First-principles data

rhombohedral HgS in R3m, #160 by AM05 → unit cell volume (hexagonal axes, 36 atoms) 926.9 Å³